Calculated properties

r²SCAN with HSE06 band edges predicts that Co_Mg in orthorhombic MgPd2PtO6 in Cmmm, no. 65 (μi fixed by the host's decomposition phases) has a ΔHf (EF = E_VBM + Eg/2) of 1.01 eV.
r²SCAN with HSE06 band edges predicts that S_i in trigonal CdZn4S5 in P3m1, no. 156 (defect formation energy minimized over growth conditions) (remark: further charges may be stable) has a ΔHf (EF = E_VBM + Eg/2) of 1.76 eV.
r²SCAN with HSE06 band edges gives Li_Mg in orthorhombic Mg2HgS3 in Fdd2, no. 43 (16b lattice site, (x, y, z) = (0.0, 0.17, 0.5), growth limit where this defect forms most easily) a ΔHf (EF = E_VBM + Eg/2) of 0.37 eV.
r²SCAN+rVV10 with HSE06 band edges gives Va_Nb in trigonal Nb3TeI7 in P3m1, no. 156 (μi fixed by the host's decomposition phases) (remark: further charges may be stable) a ΔHf (EF = E_VBM + Eg/2) of 2.66 eV.